Calculated properties

crystal; space group; theory; result
Zr2RhGa2; C2/m; DFT-r2SCAN; "Drude plasma energy ħΩ_p 3.08 eV; Fermi-surface rms average of v_F 3.38 ×10⁵ m/s; resistivity–mean free path product (ρλ) 19.2 ×10⁻¹⁶ Ω m²; minimum plasma frequency 2.06 eV; Drude plasma energy (maximum over directions) 3.59 eV; ρ_0λ along the best axis 14.8 ×10⁻¹⁶ Ω m²"
YPdGa2; Cmcm; DFT-r2SCAN; "Drude plasma energy ħΩ_p 4.44 eV; Fermi-surface rms average of v_F 6.13 ×10⁵ m/s; resistivity–mean free path product (ρλ) 15.9 ×10⁻¹⁶ Ω m²; minimum plasma frequency 4.31 eV; Drude plasma energy (maximum over directions) 4.62 eV; ρ_0λ along the best axis 13.8 ×10⁻¹⁶ Ω m²"
V3CsF9; P6/mmm, hexagonal; r2SCAN+U; "Drude plasma energy ħΩ_p 1.15 eV; Fermi-surface rms average of v_F 1.53 ×10⁵ m/s; resistivity–mean free path product (ρλ) 65.9 ×10⁻¹⁶ Ω m²; minimum plasma frequency 0.64 eV; Drude plasma energy (maximum over directions) 1.76 eV; ρ_0λ along the best axis 28.7 ×10⁻¹⁶ Ω m²"
AlTa6Ge; Pm-3, cubic; DFT-r2SCAN; "Drude plasma energy ħΩ_p 4.20 eV; Fermi-surface rms average of v_F 2.95 ×10⁵ m/s; resistivity–mean free path product (ρλ) 8.82 ×10⁻¹⁶ Ω m²"
Sr8Pd5Pt; I-4; DFT-r2SCAN; "Drude plasma energy ħΩ_p 2.63 eV; Fermi-surface rms average of v_F 4.32 ×10⁵ m/s; resistivity–mean free path product (ρλ) 34.0 ×10⁻¹⁶ Ω m²; minimum plasma frequency 2.62 eV; Drude plasma energy (maximum over directions) 2.63 eV; ρ_0λ along the best axis 33.9 ×10⁻¹⁶ Ω m²"
Zr3Ir2PdZnGa2; Amm2; DFT-r2SCAN; "Drude plasma energy ħΩ_p 3.39 eV; Fermi-surface rms average of v_F 4.24 ×10⁵ m/s; resistivity–mean free path product (ρλ) 19.9 ×10⁻¹⁶ Ω m²; minimum plasma frequency 2.15 eV; Drude plasma energy (maximum over directions) 4.94 eV; ρ_0λ along the best axis 10.7 ×10⁻¹⁶ Ω m²"
Sr2Ir3PtSb4; P-4m2; DFT-r2SCAN; "Drude plasma energy ħΩ_p 4.05 eV; Fermi-surface rms average of v_F 5.39 ×10⁵ m/s; resistivity–mean free path product (ρλ) 16.9 ×10⁻¹⁶ Ω m²; minimum plasma frequency 2.31 eV; Drude plasma energy (maximum over directions) 4.68 eV; ρ_0λ along the best axis 12.3 ×10⁻¹⁶ Ω m²"
Pt5RhBa12; C2/m, monoclinic; r2SCAN+rVV10; "Drude plasma energy ħΩ_p 2.20 eV; Fermi-surface rms average of v_F 4.47 ×10⁵ m/s; resistivity–mean free path product (ρλ) 46.4 ×10⁻¹⁶ Ω m²; minimum plasma frequency 1.71 eV; Drude plasma energy (maximum over directions) 2.41 eV; ρ_0λ along the best axis 39.7 ×10⁻¹⁶ Ω m²"